Calculations on tetragonal CaGaSn₂ [#139] with r2SCAN yield an E_form of -0.32 eV/atom.
With r2SCAN, we obtain for orthorhombic Ba₄SrPt [#63] a Ba–Pt nearest-neighbor distance of 3.06 Å and a Ba–Sr nearest-neighbor distance of 4.42 Å.